Calculated properties

Within DFT-LDA, Ti2W3Ni (C2) (remark: doubtful: it includes the strain energy of another functional's geometry) is found to have an energy of formation of 0.14 eV/atom.

Within r2SCAN+rVV10, Sr2ZnSbAs (Cmc2_1) (remark: without LO-TO splitting) is found to have a top optical phonon of 227 cm-1.

Within r2SCAN meta-GGA, CaNi6Zn6 (Immm) is found to have an interband ε2 (0.5 eV) of 86, an interband ε2 (0.75 eV) of 49, an interband ε2 (1 eV) of 41, an interband ε2 (1.25 eV) of 39, an interband ε2 (1.5 eV) of 30 and an interband ε2 (2 eV) of 16.

Within r2SCAN meta-GGA, the (010) surface of Cs2SrHgBi2 (Pmc21) is found to have a surface energy of 0.17 J/m2.

Pd3InSnBi (R3) was studied in r2SCAN meta-GGA (remark: doubtful), where its density of states within about 0.2 eV of the Fermi level equals 0.368 states/eV per atom.

SrVO3 (Cmcm) was studied in r2SCAN+U, where its electrons per atom (filled shells, V 3d) equals 3.0, its band centre from the valence band top (filled shells, V 3d) equals -3.50 eV, its electrons per atom (filled shells, O 2p) equals 5.0 and its band centre from the valence band top (filled shells, O 2p) equals -3.81 eV.

Within r2SCAN meta-GGA, LaTiVO6 (P-1) is found to have a density of 4.56 g/cm³, an energy above competing phases of 48 meV/atom and a cohesive energy of 6.62 eV/atom.

Within r2SCAN+rVV10, K2ZnSnTe4 (I-42m) is found to have a volume of 32.6 Å³/atom.

Within r2SCAN meta-GGA, Ag2CdSnSe3S (Pm) is found to have a mean distance from S to its 4 nearest neighbours of 2.595 Å and a mean distance from Se to its 4 nearest neighbours of 2.622 Å.

Within r2SCAN meta-GGA, ZrCo2Ag (P4/mmm) is found to have a largest atomic moment of 0.86 μB, a magnetisation of 0.17 T, a size of the spin polarisation at Fermi level of 83 % and a lead of parallel spins over the best other order of 20 meV per magnetic atom.

Within r2SCAN meta-GGA, IrGe2 (I4/mcm) is found to have a colour CIELAB (L*) of 75, a colour CIELAB (a*) of -1, a colour CIELAB (b*) of 2 and a colour CIELAB (C*) of 2.

Within r2SCAN meta-GGA, ZrPdSi3 (P2/m) is found to have a states at the Fermi level of 0.22 per eV per atom.

Within r2SCAN meta-GGA, Pd14AgBi (P4/mmm) is found to have an interband ε2 (0.5 eV) of 136, an interband ε2 (0.75 eV) of 76, an interband ε2 (1 eV) of 50, an interband ε2 (1.25 eV) of 39, an interband ε2 (1.5 eV) of 31 and an interband ε2 (2 eV) of 19.

Within r2SCAN meta-GGA, Mn2Fe2Co2GaAl (P-4m2) is found to have a states at the Fermi level of 0.59 per eV per atom.

Within N12, Cs3AuCl2 (I4/mmm) is found to have a lowest optical phonon at the zone centre (negative if imaginary) of -44.25 cm⁻¹.

Within r2SCAN+U, beta-CaCr2O4 is found to have a distance to the next valence band of its spin of 0.00 eV.

ScAsO3 (R3m) was studied in r2SCAN meta-GGA, where its electron Frohlich coupling equals 2.37, its electron polaron binding equals 193 meV, its electron polaron mass equals 2.0 m_e, its hole Frohlich coupling equals 2.95, its hole polaron binding equals 243 meV and its hole polaron mass equals 3.7 m_e.

Within r2SCAN+rVV10, C14H13F3O5 (P-1) is found to have an electrons per atom (filled shells, F 2p) of 5.2 and a band centre from the valence band top (filled shells, F 2p) of -6.52 eV.

Within r2SCAN meta-GGA, MnNiAs (Pnma) is found to have an energy of formation of -0.40 eV/atom.

bismuth oxyiodide monolayer contacted by palladium ditelluride was studied in r2SCAN+rVV10 with HSE06 band edges (remark: this method failed a lab check: a barrier's change between two contacts, against spectra), where its hole barrier equals 2.126 eV.

Within r2SCAN meta-GGA, Na2Ca3HfO6 (C2/m) is found to have a hole mass (at 12° from c) of 1.6 m_e, a hole mass (at 12° from the normal to the bc plane) of 2.3 m_e and a hole mass (along b) of 3.0 m_e.

Within r2SCAN+rVV10 with HSE06 band edges, Mo0.5W0.5Te2 on PtSSe is found to have an electron barrier from the lower sheet into the upper of 0.241 eV.

Ca2NiPt2 (Immm) was studied in r2SCAN meta-GGA, where its shear modulus equals 40.7 GPa, its Young's modulus equals 107 GPa, its Poisson ratio equals 0.32, its density equals 8.82 g/cm³, its hydrostatic bulk modulus equals 95.0 GPa and its universal anisotropy index equals 1.2.

Sr3RhIn3Ge2 (P-62m) was studied in r2SCAN meta-GGA, where its volume equals 25.1 Å³/atom.

Within r2SCAN+rVV10, BaSm2S4 (Pnma) is found to have an elastic constant (C44) of 40.6 GPa, an elastic constant (C55) of 24.8 GPa and an elastic constant (C66) of 34.2 GPa.

Within r2SCAN meta-GGA, RbEu3F10 (Fm-3m) is found to have a distance to the next valence band of its spin of 0.00 eV and a distance to the valence top of the other spin of 1.27 eV.

Li(H2SeO3)(HSeO3) (Pc) (single point on the r2SCAN geometry) was studied in QSGW, where its calculated least direct gap equals 8.68 eV. When Li(H2SeO3)(HSeO3) (Pc) is measured, the optical gap is 4.9 eV (single crystal, 293 K, optical absorption edge).

KFeAs (P4/nmm) was studied in r2SCAN+rVV10, where its hole mass (in the ab plane) equals 1.1 m_e and its hole mass (along c) equals 18 m_e.

AgLiIn2Se4 (I-4) was studied in HSE06 hybrid DFT, where its energy of formation equals -0.78 eV/atom.

Within r2SCAN meta-GGA, As substituting for Ti in C15 TiCo2 (Fd-3m) (1 in 8) is found to have a density of states within about 0.4 eV of the Fermi level of 1.049 states/eV per atom, a spin polarisation near the Fermi level of -33.55 %, a net spin moment of the cell of 17.36 μB and a largest spin moment on one atom of 1.546 μB.

Within r2SCAN with spin–orbit coupling, holes in YAl7N8 (Cm) (remark: The holes are so heavy that they may hop rather than move in bands, which the calculation assumes) is found to have a highest power factor over relaxation time (300 K) of 9.6 ×10¹⁰ W/(m K² s), a highest power factor over relaxation time (600 K) of 11 ×10¹⁰ W/(m K² s) and a highest power factor over relaxation time (900 K) of 12 ×10¹⁰ W/(m K² s).

Interstitial H in Ba4B2ON4 (Cmce) (in the growth that favours it most) was studied in r2SCAN with HSE06 band edges, where its formation energy with Fermi level at valence band top (charge +1) equals -1.10 eV and its formation energy with Fermi level at valence band top (charge -1) equals 3.62 eV.